Compound  Space group  Theory  Result
Ti3Ni4Si4  Immm, #71  r²SCAN  main component V_zz of the EFG tensor at Ni 1.40 ×10²¹ V/m²; electric field gradient asymmetry η at the nickel nucleus 0.48; unsigned quadrupole coupling constant (QCC) of Ni 5.48 MHz; highest ν_NQR(Ni) 2.84 MHz
MnHfV2O6  P1, #1  r²SCAN+U  main component V_zz of the EFG tensor at Mn 3.60 ×10²¹ V/m²; electric field gradient asymmetry η at the manganese nucleus 0.10; unsigned quadrupole coupling constant (QCC) of Mn 28.7 MHz; highest ν_NQR(Mn) 8.60 MHz; main component V_zz of the EFG tensor at Hf 19.1 ×10²¹ V/m²; electric field gradient asymmetry η at the hafnium nucleus 0.12
C15H12FN3O  P21, #4  r²SCAN+rVV10  main component V_zz of the EFG tensor at O -17.9 ×10²¹ V/m²; electric field gradient asymmetry η at the oxygen nucleus 0.26; unsigned quadrupole coupling constant (QCC) of O 11.1 MHz; highest ν_NQR(O) 3.28 MHz; main component V_zz of the EFG tensor at F 27.2 ×10²¹ V/m²; electric field gradient asymmetry η at the fluorine nucleus 0.23
YTaRu2  P4/mmm, #123  r²SCAN  main component V_zz of the EFG tensor at Ru 3.10 ×10²¹ V/m²; electric field gradient asymmetry η at the ruthenium nucleus 0.00; unsigned quadrupole coupling constant (QCC) of Ru 34.5 MHz; highest ν_NQR(Ru) 10.3 MHz
LaAg2Bi2  Cmcm, #63  r²SCAN+rVV10  main component V_zz of the EFG tensor at La -0.80 ×10²¹ V/m²; electric field gradient asymmetry η at the lanthanum nucleus 0.65; unsigned quadrupole coupling constant (QCC) of La 4.01 MHz; highest ν_NQR(La) 0.820 MHz
Ag2MgInTe4  I-4  r²SCAN+rVV10  main component V_zz of the EFG tensor at Mg -0.15 ×10²¹ V/m²; electric field gradient asymmetry η at the magnesium nucleus 0.00; unsigned quadrupole coupling constant (QCC) of Mg 0.730 MHz; highest ν_NQR(Mg) 0.219 MHz; main component V_zz of the EFG tensor at In -0.64 ×10²¹ V/m²; electric field gradient asymmetry η at the indium nucleus 0.00
Ni2S  C2/c, #15  r²SCAN  main component V_zz of the EFG tensor at Ni -3.84 ×10²¹ V/m²; electric field gradient asymmetry η at the nickel nucleus 0.92; unsigned quadrupole coupling constant (QCC) of Ni 15.1 MHz; highest ν_NQR(Ni) 8.53 MHz; main component V_zz of the EFG tensor at S 1.15 ×10²¹ V/m²; electric field gradient asymmetry η at the sulfur nucleus 0.66
Pb4Po3I2  C2/m, #12  r²SCAN+rVV10  main component V_zz of the EFG tensor at I 9.22 ×10²¹ V/m²; electric field gradient asymmetry η at the iodine nucleus 0.15; unsigned quadrupole coupling constant (QCC) of I 153 MHz; highest ν_NQR(I) 45.8 MHz